Calculated properties

| compound | symmetry | system | theory | remark | net magnetic moment [μB per atom] |
|---|---|---|---|---|---|
| monoclinic Cr3(PO4)2 (chromium(II) phosphate) | P2_1/c | - | r2SCAN+U | - | 0.0 |
| orthorhombic CsPbBr3 (cesium lead bromide) | Pnma | - | HSE06+D3 | - | 0.0 |
| rhombohedral Y2Ir3Al | R-3m | - | DFT-r2SCAN | - | 0.0 |
| TiO | P-62m | - | DFT-r2SCAN | - | 0.0 |
| monoclinic CoSn2 (cobalt distannide) | C2/m | - | DFT-r2SCAN | - | 0.3 |
| Na4CeIn3S8 | R-3m | - | DFT-r2SCAN | - | 0.1 |
| trigonal Fe3Al2Ge | P-3m1 | - | PBEsol+SOC | - | 0.2 |
| orthorhombic Fe2TcIn | Cmcm | - | DFT-r2SCAN | the magnetic order is undecided | 1.4 |
| Hf2TiMnAl3 | P6mm | +2% uniaxial strain along [11-20] | DFT-HSE06 | doubtful | 0.3 |
| CsReCl6 | R-3m | at 3 GPa | DFT (LDA) | - | 0.2 |
| rhombohedral Ta15C13 | R-3m | - | DFT-r2SCAN | - | 0.0 |
| scheelite-type cesium perrhenate | - | - | r2SCANh | - | 0.0 |